First-principles data

- Pt₂Cu₃Au₂ (C2/m): r2SCAN meta-GGA second-order elastic constant C46 -5.5 GPa
- Zr₄Ir₇Si₆ (Im3̄m): r2SCAN meta-GGA second-order elastic constant C11 356 GPa, second-order elastic constant C12 162 GPa, second-order elastic constant C44 134 GPa
- Sc₃Cu₄Ge₂Si₂ (Immm): r2SCAN meta-GGA second-order elastic constant C11 242 GPa, second-order elastic constant C12 78.6 GPa, second-order elastic constant C13 57.6 GPa, second-order elastic constant C22 221 GPa, second-order elastic constant C23 69.5 GPa, second-order elastic constant C33 242 GPa
- MnN₂S₂ (P1̄): r²SCAN+rVV10 second-order elastic constant C44 2.3 GPa, second-order elastic constant C55 4.2 GPa, second-order elastic constant C66 35.0 GPa, second-order elastic constant C14 1.4 GPa, second-order elastic constant C15 -1.3 GPa, second-order elastic constant C16 -0.5 GPa
- NiPdZn₅ (P4/mmm): r2SCAN meta-GGA second-order elastic constant C11 184 GPa, second-order elastic constant C12 57.0 GPa, second-order elastic constant C13 115 GPa, second-order elastic constant C33 145 GPa, second-order elastic constant C44 41.4 GPa, second-order elastic constant C66 7.0 GPa
- Sr2RhIr (Amm2): r2SCAN meta-GGA second-order elastic constant C11 168 GPa, second-order elastic constant C12 28.3 GPa, second-order elastic constant C13 44.1 GPa, second-order elastic constant C22 84.9 GPa, second-order elastic constant C23 37.8 GPa, second-order elastic constant C33 69.4 GPa
- Nb₃AlB₄ (Pmmm): r2SCAN meta-GGA second-order elastic constant C11 505 GPa, second-order elastic constant C12 145 GPa, second-order elastic constant C13 128 GPa, second-order elastic constant C22 401 GPa, second-order elastic constant C23 172 GPa, second-order elastic constant C33 337 GPa
- Ag6AuF12 (P-1): r2SCAN meta-GGA second-order elastic constant C24 -2.9 GPa, second-order elastic constant C25 2.9 GPa, second-order elastic constant C26 2.8 GPa, second-order elastic constant C34 4.0 GPa, second-order elastic constant C35 -0.1 GPa